{"formula": "Y2Ti3MoO12", "sg": "#14", "xc": "DFT (r2SCAN)", "remark": "without LO-TO splitting", "highest zone-center phonon frequency [cm-1]": 903}